Calculated properties

1. HfPdGa (P-62c): PBEsol+SOC TCR at 300 K 0.34 % per K, specific electrical resistance at 77 K 44 micro-ohm cm, ρ<sub>wire</sub> (8 nm, 300 K, best of three axes) 100 micro-ohm cm, current-weighted MFP at 300 K 2.0 nm, Drude scattering time τ at 300 K 7.3 fs, electronic thermal conductivity κ<sub>e</sub> at 300 K estimated using the Wiedemann-Franz law 3.4 W/m·K
2. Cu2SiTe2Se (Cmc21): GW (G0W0@r²SCAN) QP weight at the CBM 0.75
3. SrCaI<sub>2</sub>Br<sub>2</sub> (C2/m): r²SCAN+rVV10 calculated E<sub>g</sub> (1L) 4.80 eV, calculated E<sub>g</sub> (monolayer, with SOC) 4.55 eV
4. MoCoIr<sub>2</sub> intermetallic (Amm2): r²SCAN orbital-resolved DOS at E<sub>F</sub> for Mo 4d (eV⁻¹ per Mo atom) 0.57, orbital-resolved DOS at E<sub>F</sub> for Co 3d (eV⁻¹ per Co atom) 0.58, orbital-resolved DOS at E<sub>F</sub> for Ir 5d (eV⁻¹ per Ir atom) 0.48
5. Ag2HgSiS4 (I-42m): r²SCAN (remark: without LO-TO splitting) highest phonon wavenumber at q = 0 (without LO–TO splitting) 504 1/cm
6. ruthenium gallium antimonide Ru<sub>6</sub>Ga<sub>5</sub>Sb (Immm): r²SCAN unscreened plasma energy of the conduction electrons 6.19 eV, lowest principal unscreened plasma frequency 5.94 eV, ħω of the lowest plasmon 1.67 eV, width of the transparency window above the plasmon 0.00 eV, solar absorptance α<sub>s</sub> (opaque) 41 %, T<sub>vis</sub> of a 10 nm film 33 %
7. KBH<sub>4</sub> (R-3m): r²SCAN distance to the convex hull 0.0 meV atom⁻¹, atomization energy per atom 3.18 eV/atom, mass density 1.25 g/cm³; vs expt.: KBH4 (Fm-3m): density 1.178 g/cm³
8. SnC<sub>2</sub>N<sub>2</sub>Te<sub>2</sub> (P-1): rVV10 m<sub>h</sub>* (harmonic average over directions) 0.707 m₀, G<sub>VRH</sub> 6.68 GPa, Hill Young's modulus E<sub>H</sub> 17.62 GPa, ν (Hill average) 0.319
9. M-SbOF: r²SCAN+rVV10 elastic constant C<sub>44</sub> 33.1 GPa, elastic constant C<sub>55</sub> 21.1 GPa, elastic constant C<sub>66</sub> 13.0 GPa
10. spinel CdIn<sub>2</sub>O<sub>4</sub> (Fd-3m): r²SCAN lattice parameter along the a axis 9.201 Å; vs expt.: a = 9.166 Å (spinel, powder)
11. CrFeCo<sub>2</sub> intermetallic (Imm2): r²SCAN net spin moment 0.0 μ_B/atom
12. KBa<sub>2</sub>Nb<sub>2</sub>MoO<sub>9</sub> (Cmcm): HSE calculated direct band gap 1.29 eV
13. Ta<sub>6</sub>RhPd intermetallic (Pm-3): r²SCAN formation energy from the elements -0.3 eV/atom
14. SrY<sub>5</sub>P<sub>2</sub>S<sub>4</sub> (P-3m1): r²SCAN plasma energy (minimum over polarisation directions) 0.95 eV, second-highest principal plasma energy divided by the highest 1, fraction of incident solar radiation absorbed by a flat surface 47 %, visible light transmittance of a film 10 nm thick 89 %, localized surface plasmon resonance quality factor −ε<sub>1</sub>/ε<sub>2</sub> at 633 nm 0.00, reflectivity at 633 nm 16 %
15. rubidium technetium chloride Rb<sub>2</sub>TcCl<sub>6</sub> (Fm-3m): r²SCAN+rVV10 rubidium 4p occupation number per atom 6.0, DOS-weighted average of E − E<sub>VBM</sub> over occupied Rb 4p states -9.02 eV, technetium 4d occupation number per atom 5.1, DOS-weighted average of E − E<sub>VBM</sub> over occupied Tc 4d states -2.84 eV, chlorine 3p occupation number per atom 5.5, DOS-weighted average of E − E<sub>VBM</sub> over occupied Cl 3p states -2.09 eV
16. lithium copper nitride Li<sub>2</sub>CuN (P-3m1): r²SCAN volume per atom 11 Å^3/atom
17. Cu2CdGeSSe3 (Cm), at 2 GPa: r²SCAN lattice parameter along the a axis 7.986 Å, b 8.009 Å, c-axis lattice parameter 6.691 Å, mass density 5.585 g/cm³, ⟨d<sub>NN</sub>⟩ 2.335 Å, min. S–1NN distance 2.245 Å
18. VTeSe (C2/m): r²SCAN+rVV10 volume per atom 24 Å^3/atom
19. strontium manganese bismuth fluoride SrMnBiF (P4/nmm): HSE calculated band gap E<sub>g</sub> 1.3 eV
20. RhInGa2 (Cmcm): r²SCAN formation energy from the elements -0.4 eV/atom
21. Sc<sub>3</sub>RhPdGa<sub>3</sub>Ge (P-6): r²SCAN bulk resistivity times mean free path along the axis where the product is largest 32.1 ×10⁻¹⁶ Ω m²
22. yttrium aluminum fluoride YAlF<sub>6</sub> (Fm-3m), (001) biaxial strain, ε = +1.5%: GGA-PBEsol total energy per atom referenced to zero strain 5.553 meV atom⁻¹, mean biaxial stress (tension positive) 3.669 GPa
23. Cd<sub>2</sub>TeSe (P3m1), at 300 kelvin: r²SCAN+rVV10 frequency at which the normalised accumulated lattice thermal conductivity reaches 50% 24 1/cm, frequency at which the normalised accumulated lattice thermal conductivity reaches 90% 64 1/cm
24. C<sub>2</sub>H<sub>12</sub>O<sub>4</sub>S (P2<sub>1</sub>/c): r²SCAN r2SCAN band gap before spin-orbit correction 5.26 eV